We ran r²SCAN on tetragonal zircon BiVO4 [I41/amd] and found that its band gap's slope at 300 K (by thermal expansion) is 0.10 meV/K, its band gap's zero point shift (by thermal expansion) is 23 meV and its band gap's shift at 300 K (by thermal expansion) is 45 meV.
When beta-SrCN2 [R-3m] is calculated with r²SCAN, the band gap's slope at 300 K (by vibrations at a fixed lattice) is -0.96 meV/K, the band gap's zero point shift (by vibrations at a fixed lattice) is -399 meV and the band gap's shift at 300 K (by vibrations at a fixed lattice) is -577 meV.